First-principles data

| Crystal | Space group | Theory | Result |
|---|---|---|---|
| InAlBi2 | Fdd2 | MACE-MPA-0 (machine-learned potential) | volume of the conventional unit cell (32 atoms) 1157 Å³ |
| NbRu2Mo5 | I4/mmm | PBEsol | cell volume V 241.9 Å³; number of formula units Z 2 |
| YRu3Si2 | P6/mmm | r2SCAN | volume of the conventional unit cell 95.76 Å³; number of atoms in the cell 6 |
| BaMgPF | P4/nmm | rev-vdW-DF2 | unit cell volume (Z = 2) 176.8 Å³ |
| InGa3Sb3As | Amm2 | PET-MAD-S 1.6 (machine-learned potential) | volume of the conventional unit cell 463.0 Å³; number of formula units Z 2 |
| K2NiPbO4 | P2/m | HSE06 | unit cell volume 111.7 Å³; number of atoms in the cell 8 |
| Hf2TiSnC4 | P3m1 | MACE-MPA-0+D3(BJ) (machine-learned potential) | volume of the unit cell (8 atoms) 117.9 Å³ |
| L21 Ni2NbAl | - | revPBE | unit-cell volume 218.6 Å³; number of atoms in the cell 16 |
| HfCu6Al | Pmm2 | r2SCAN | volume of the unit cell 104.0 Å³; number of atoms in the cell 8; volume per atom 13.00 Å³ |
| Ru4ZrGe3 | Im-3m | r2SCAN | unit cell volume 230.2 Å³; number of atoms in the cell 16; volume per atom 14.39 Å³ |
| Rb2PdS2 | Immm | PET-OMat-S+D3(BJ) (machine-learned potential) | cell volume 257.7 Å³; number of formula units Z 2 |
| RuO2 | P42/mnm | r²SCAN+rVV10 | conventional cell volume (Z = 2) 62.46 Å³ |
| BeGeAsP | Cc | r²SCAN+rVV10 | volume of the unit cell 294.9 Å³; number of formula units Z 4; volume per atom 18.43 Å³ |
| HfNbTi2N2 | Pm | r2SCAN | cell volume (6 atoms) 79.99 Å³; volume per atom 13.33 Å³ |
| CrFeN2 | P-4m2 | PET-OMat-S (machine-learned potential) | unit cell volume (4 atoms) 39.68 Å³ |
| MgHfF6 | Fm-3m | PBEsol | unit-cell volume (Z = 4) 506.1 Å³ |
| Sn5Ge10Si | P3m1 | PBEsol | unit cell volume 418.5 Å³; number of formula units Z 1 |
| HfTi2C3 | I4/mmm | PBE | unit cell volume 132.8 Å³; number of atoms in the cell 12 |
| ScNb2B4 | Immm | PET-OMAD-S (machine-learned potential) | volume of the conventional unit cell 147.6 Å³; number of formula units Z 2 |
| Ir4Ni4Pd | I4/mmm | PET-OMat-S (machine-learned potential) | unit cell volume 235.4 Å³; number of atoms in the cell 18; volume per atom 13.08 Å³ |
| Mo2Cu3Ni | P-6m2 | PET-OMat-S (machine-learned potential) | unit cell volume (6 atoms) 79.34 Å³ |
| In6N2P3Sb | Pm | LDA | cell volume 270.9 Å³; number of atoms in the cell 12; volume per atom 22.58 Å³ |
| CsZn2AuSe3 | P2221 | r2SCAN | unit cell volume (14 atoms) 380.7 Å³ |
| TiVC | R3m | PBE | volume of the unit cell (hexagonal axes) 108.8 Å³; number of atoms in the cell 9 |
| CaYAgTe2S | Cmcm | r²SCAN+rVV10 | unit cell volume 629.5 Å³; number of formula units Z 4 |
| ZnSnSb2 | P-4m2 | PET-OMat-S (machine-learned potential) | volume of the conventional unit cell 131.1 Å³; number of formula units Z 1 |
| ZnTe | P63mc | PBE | unit-cell volume (Z = 4) 238.7 Å³ |
| Ti4Mo | I4/m | PET-OMat-S (machine-learned potential) | unit-cell volume (Z = 2) 169.0 Å³; volume per atom 16.90 Å³ |
| claudetite I (As2O3) | - | PBEsol | unit-cell volume (Z = 4) 313.6 Å³ |
| CaPd2GeSi | P4/nmm | r²SCAN+rVV10 | unit cell volume 179.5 Å³; number of atoms in the cell 10 |
| Pa2CF | R-3m | r²SCAN+rVV10 | conventional cell volume (hexagonal axes, 12 atoms) 192.0 Å³ |
| MnFe2Ni9 | P-3m1 | PBEsol | cell volume (Z = 1) 128.1 Å³ |